First-principles data

Q: What does r²SCAN+rVV10 with HSE06 band edges give for a Ni dopant on a Mg site in monoclinic Be₂MgTe₃ (Cc)?
A: The 0–0 transition energy for hole capture starting from charge state -1 is 1.47 eV, the reorganization energy for hole capture by the q = -1 defect is 0.14 eV, the peak emission energy E_em for hole capture at charge -1 (if radiative) is 1.33 eV and the PL FWHM (300 K, hole capture, initial charge -1) is 0.20 eV.

Task: estimate the DFT-r2SCAN result for monoclinic BaCu₂As₂O₈ (P2₁/c).
Answer: m_h* along b 6.2 m0, hole effective mass at 2° from the normal to the ab plane 8.8 m0 and m* of holes at 2° from the a-axis 26 m0

Task: estimate the r²SCAN+rVV10 shifted to the HSE06 gap result for HgBeTe2 (P-4m2).
Answer: calculated absorption onset energy minus bandgap 0.37 eV, optical absorption edge at 10 μm⁻¹ (direct transitions only) 2.41 eV, absorption coefficient at 589 nm from direct transitions 5.9 per μm and ideal solar cell efficiency η (thickness L = 0.5 μm, direct absorption) 21.1 %

Q: What does r²SCAN+rVV10 with HSE06 band edges give for La₄Ti₃O₁₂(101̄4) [R3̄] on an AlAs(100) [F4̄3m] substrate?
A: The VBO (La₄Ti₃O₁₂ relative to AlAs) is -3.41 eV and the CBO (La₄Ti₃O₁₂ relative to AlAs) is -0.894 eV.

Task: estimate the r²SCAN with spin–orbit coupling result for positive charge carriers (holes) in tetragonal Al₂AuCuTe₄ (I4̄).
Answer: max. power factor/τ (Seebeck magnitude ≥ 100 μV/K, T = 600 K) 21 ×10¹⁰ W/(m K² s)

Task: estimate the r²SCAN+rVV10 result for the interface between Cu₃Au(111) and YVO₄(110) (zircon type) (remark: this method failed a lab check: a work of adhesion's change between two substrates).
Answer: W_sep 0.61 J m-2, W_ad (capped at 2γ_metal) 0.61 J m-2 and contact angle (CA) 129 °

Q: What does DFT-r2SCAN give for monoclinic HfInCuS₃ (P2₁/m)?
A: The mean Cu Bader volume is 12.1 Å^3, the mean In Bader volume is 28.0 Å^3, the mean Hf Bader volume is 12.2 Å^3 and the mean S Bader volume is 26.2 Å^3.

Task: estimate the DFT-r2SCAN result for an orthorhombic VTaO₅(011) slab (Pnma) (top layer O, then a half-occupied layer of O and V, from the bulk band edges).
Answer: surface electron affinity (EA) 6.8 eV

Task: estimate the DFT-r2SCAN result for the 155Gd Mössbauer spectrum of CaGd2O4 (Pnma).
Answer: ⟨δ⟩ relative to the SmPd₃ source 0.46 mm/s

Q: What does DFT-HSE06 give for monoclinic U₂Li₃NaSe₆ (C2/m)?
A: The calculated direct band gap is 1.86 eV.

Q: What does DFT-r2SCAN give for rhombohedral ordered AlP₀.₆Sb₀.₄ (R3m) ((101̄0) biaxial strain, ε_∥ = -4.5%, ε_⊥ = 0)?
A: The lowest ω_opt(Γ) (< 0 if imaginary) is 33.24 cm-1.

Task: estimate the r²SCAN+rVV10 result for monoclinic Al₅CuTe₈ (C2) (for T = 300 K).
Answer: 50% quantile of the κ_L-weighted phonon frequency distribution for a 100 nm grain size 43 cm-1 and 90% quantile of the κ_L-weighted phonon frequency distribution for a 100 nm grain size 87 cm-1

Task: estimate the DFT-r2SCAN result for tetragonal Ir₅CoMg₂B₂ (P4/mbm).
Answer: Δa/a_0 in percent at a ΔV/V_0 of 1% 0.36 and Δc/c_0 in percent at a ΔV/V_0 of 1% 0.28

Q: What does DD-RSH-CAM give for a Sn dopant on an As site in anorpiment (As₂S₃) (2i site at (0.06, 0.14, 0.33))?
A: The trap level E_t − E_v (1+/0) is 0.44 eV, the trap depth E_c − E_t (1+/0) is 2.60 eV, the trap level E_t − E_v (0/1-) is 1.12 eV and the trap depth E_c − E_t (0/1-) is 1.92 eV.

Task: estimate the DFT-r2SCAN result for CsRb2LaF6 (C2/m).
Answer: valence-band hole effective mass at an angle of 3° to the reciprocal axis a* 2.5 m0, hole effective mass at 3° from the c axis 22 m0 and m_h* along b 31 m0

Q: What does r²SCAN+rVV10 give for single-layer MoTe₂ contacted by Re(0001)?
A: The work per unit area to rigidly separate the interface is 1.33 J m-2, the out-of-plane spacing between the 2D layer and the electrode is 2.65 Å, the WF of the contact is 5.18 eV and the vacuum level shift on adding the 2D layer is -0.953 eV.